DFT results

| Crystal | Symmetry | Case | Method | Result |
|---|---|---|---|---|
| Cd2GeSiP4 | I-4 | - | r²SCAN | elastic constant (C11) 120 GPa; elastic constant (C12) 56.2 GPa; elastic constant (C13) 62.7 GPa; elastic constant (C33) 104 GPa; elastic constant (C44) 54.7 GPa; elastic constant (C66) 51.8 GPa |
| Ti6Sn5 | Immm | - | r²SCAN | elastic constant (C44) 66.7 GPa; elastic constant (C55) 64.4 GPa; elastic constant (C66) 64.4 GPa |
| tungsten(110)–zirconia(210) (polar orthorhombic hafnia structure) interface | - | - | r2SCAN+rVV10 with HSE06 band edges | electron barrier 1.75 eV |
| tetragonal SrMgAu5 | I-4m2 | - | OFR2 | density of states within about 0.2 eV of the Fermi level 0.363 states/eV per atom |
| orthorhombic CdZnS2 | Pna21 | - | r²SCAN | elastic constant (C44) 21.6 GPa; elastic constant (C55) 20.4 GPa; elastic constant (C66) 24.2 GPa |
| K3Mo(PO4)2 | P-3m1 | - | r2SCAN+U shifted to the HSE06 gap | onset of direct absorption at 1 per μm 4.21 eV; computed onset above band gap 0.59 eV; onset of direct absorption at 10 per μm 4.33 eV; direct absorption at 589 nm 0.00 per μm; efficiency of an ideal solar cell 0.5 μm thick by direct absorption 0.0 % |
| BaAs2O6 | C2/c | - | r²SCAN | strongest Raman line 882 cm-1; strongest Raman line percent of area 21; strongest Raman line efficiency 120 ×10⁻⁹ per cm per sr; total Raman efficiency 580 ×10⁻⁹ per cm per sr; mean electronic permittivity 3.17 |
| monoclinic GaAl2N3 | Cm | temperature: 300 K | r²SCAN | lattice thermal conductivity within one 100 nm grain (a) 23 W/(m K); lattice thermal conductivity within one 100 nm grain (b) 51 W/(m K); lattice thermal conductivity within one 100 nm grain (c) 25 W/(m K) |